At the at 0 K, the Pockels tensor level, Bi₂AlSe₂BrCl₄ in P-1, no. 2 shows a maximum r_ij^S of 0.00 pm/V, a clamped n³r/ε in the optimal direction (ε parallel to the applied field) of 0.00 pm/V and a max. n³r^S of 0.00 pm/V. According to at 0 K, r2SCAN, CsNb2HO5 in Pna21 has a maximum r_ij^S of 36.49 pm/V, a constant-strain EO figure of merit n³r in the most favorable direction of 369.3 pm/V and a maximum clamped EO figure of merit n³r/ε_r (ε_r in the field direction) of 5.92 pm/V. According to at 0 K, r2SCAN, BaSnCl₄ in Amm2, no. 38 has a maximum r_ij^S of 13.16 pm/V, a constant-strain EO figure of merit n³r in the most favorable direction of 78.5 pm/V and a maximum clamped EO figure of merit n³r/ε_r (ε_r in the field direction) of 9.35 pm/V. According to at 0 K, r2SCAN, chalcopyrite LiGaSe₂ has a maximum r_ij^S of 2.77 pm/V, a max. n³r^S of 34.0 pm/V and a clamped n³r/ε in the optimal direction (ε parallel to the applied field) of 4.27 pm/V. According to at 0 K, r2SCAN+rVV10, RbH₂I₂Br in Imm2, no. 44 has a maximum r_ij^S of 15.90 pm/V, a max. n³r^S of 93.2 pm/V and a clamped n³r/ε in the optimal direction (ε parallel to the applied field) of 8.55 pm/V. According to at 0 K, r2SCAN+rVV10, Cs₃Li₂SnAs₃ in P-62m, no. 189 has a maximum r_ij^S of 4.49 pm/V, a max. n³r^S of 81.2 pm/V and a clamped n³r/ε in the optimal direction (ε parallel to the applied field) of 7.97 pm/V. At the at 0 K, r2SCAN level, Li2SiO3 in Cmc21 shows a maximum r_ij^S of 2.14 pm/V, a max. n³r^S of 9.0 pm/V and a clamped n³r/ε in the optimal direction (ε parallel to the applied field) of 1.24 pm/V. At the at 0 K, r2SCAN level, defect chalcopyrite CdGa₂Se₄ shows a maximum r_ij^S of 4.49 pm/V, a max. n³r^S of 75.4 pm/V and a clamped n³r/ε in the optimal direction (ε parallel to the applied field) of 7.69 pm/V. According to at 0 K, LDA, CsSnF3 in R3m has a maximum r_ij^S of 7.74 pm/V, a max. n³r^S of 45.2 pm/V and a maximum clamped EO figure of merit n³r/ε_r (ε_r in the field direction) of 3.53 pm/V. According to at 0 K, r2SCAN, KAu(BrO3)4 in P1 has a maximum r_ij^S of 6.84 pm/V, a max. n³r^S of 35.4 pm/V and a clamped n³r/ε in the optimal direction (ε parallel to the applied field) of 7.14 pm/V. At the at 0 K, r2SCAN+rVV10 level, Ba₂MgZnS₄ in Cm, no. 8 shows a maximum r_ij^S of 5.83 pm/V, a constant-strain EO figure of merit n³r in the most favorable direction of 59.2 pm/V and a maximum clamped EO figure of merit n³r/ε_r (ε_r in the field direction) of 3.06 pm/V. According to at 0 K, r2SCAN, NaSrP in P-62m, no. 189 has a maximum r_ij^S of 2.80 pm/V, a max. n³r^S of 49.0 pm/V and a clamped n³r/ε in the optimal direction (ε parallel to the applied field) of 3.14 pm/V. At the at 0 K, r2SCAN+rVV10 level, LiInGeTe4 in I-4 shows a maximum r_ij^S of 8.76 pm/V, a max. n³r^S of 185.2 pm/V and a clamped n³r/ε in the optimal direction (ε parallel to the applied field) of 18.42 pm/V. According to at 0 K, r2SCAN, LiAuAs₂I₈ in P1, no. 1 has a maximum r_ij^S of 7.46 pm/V, a clamped n³r/ε in the optimal direction (ε parallel to the applied field) of 6.85 pm/V and a max. n³r^S of 112.1 pm/V. At the at 0 K, r2SCAN level, PbScO₂F in P4mm, no. 99 shows a maximum r_ij^S of 1.20 pm/V, a constant-strain EO figure of merit n³r in the most favorable direction of 10.4 pm/V and a maximum clamped EO figure of merit n³r/ε_r (ε_r in the field direction) of 1.05 pm/V. At the at 0 K, r2SCAN level, BaIrTlH₆ in F-43m, no. 216 shows a maximum r_ij^S of 10.02 pm/V, a max. n³r^S of 95.4 pm/V and a clamped n³r/ε in the optimal direction (ε parallel to the applied field) of 7.67 pm/V. According to at 0 K, the Pockels tensor, anorpiment (As₂S₃) has a maximum r_ij^S of 0.00 pm/V, a clamped n³r/ε in the optimal direction (ε parallel to the applied field) of 0.00 pm/V and a max. n³r^S of 0.00 pm/V. According to at 0 K, r2SCAN, NaBaIrH6 in F-43m has a maximum r_ij^S of 4.06 pm/V, a constant-strain EO figure of merit n³r in the most favorable direction of 26.3 pm/V and a maximum clamped EO figure of merit n³r/ε_r (ε_r in the field direction) of 2.83 pm/V. According to at 0 K, r2SCAN, BaTaO₂N in Cc, no. 9 has a maximum r_ij^S of 44.38 pm/V, a clamped n³r/ε in the optimal direction (ε parallel to the applied field) of 15.20 pm/V and a max. n³r^S of 764.7 pm/V.